According to r2SCAN, a (11-22)-oriented Ta2Fe3Ga surface (space group P63/mmc) has a work function φ of 4.2 eV.
According to r2SCAN+rVV10, BiGa2S4 (space group P4/nnc) has an E_form of -0.7 eV/atom.
At the r2SCAN+rVV10 level, Tl2InPaTe4 (space group P2/m) shows a Tl 6s PDOS at EF (states/eV/Tl atom) of 0.016, a Tl 6p PDOS at EF (states/eV/Tl atom) of 0.074, an In 5s PDOS at EF (states/eV/In atom) of 0.66, an In 5p PDOS at EF (states/eV/In atom) of 0.022, a Pa 6d PDOS at EF (states/eV/Pa atom) of 0.44 and a Pa 5f PDOS at EF (states/eV/Pa atom) of 0.74.
According to r2SCAN, Ti3WN4 (space group Pm-3m) has a bulk modulus B of 320 GPa.
According to r2SCAN with HSE06 band edges, Zn on Ca's site in petedunnite (CaZnSi2O6) (space group C2/c) (in the growth that favours it most) has a defect formation energy of the 0 charge state for EF at the valence band edge of 0.44 eV, a defect formation energy of the -1 charge state for EF at the valence band edge of 6.07 eV and a defect formation energy of the -2 charge state for EF at the valence band edge of 11.87 eV.
At the r2SCAN level, Li3Cr2TiS6 (space group C2/m) shows a ΔE_hull of 23 meV/atom, an E_coh of 4.23 eV/atom and a density of 3.16 g/cm3.
At the r2SCAN level, AgCu2TiS4 (space group I-42m) shows an ωp of 1.57 eV, an rms Fermi velocity ⟨v_F²⟩^(1/2) of 1.62 ×10⁵ m/s, an interconnect figure of merit ρλ of 35.0 ×10⁻¹⁶ Ω m², an ωp,min of 1.57 eV, a highest plasma frequency ωp in any direction of 1.59 eV and a figure of merit ρλ along the optimal transport axis of 30.3 ×10⁻¹⁶ Ω m².
At the r2SCAN+D3 level, delafossite copper(I) chromite (remark: in its own antiferromagnetic order) shows a net magnetic moment μ of 0.0 μB per atom.
At the r2SCAN+SOC level, CuZn2AlSe4 (space group I-42m) shows an intrinsic carrier density at 900 K of 5.2e+15 per cm³.
At the r2SCAN+U level, LiPbWF8 (space group I-4) shows a mn* parallel to the (001) plane of 2.2 mₑ.
According to LDA, ordered Ga0.75Al0.25P0.5Sb0.5 (space group P3m1) (under uniaxial strain of +2% in the [11-20] direction, other dimensions fixed) has a theoretical band gap Eg of 0.0 eV.
At the r2SCAN+rVV10 level, a-Bi0.28Ti0.07Te0.65O1.86 (remark: a learned potential made the glass) shows an electronic dielectric constant of 4.70 and a static dielectric constant of 25.0.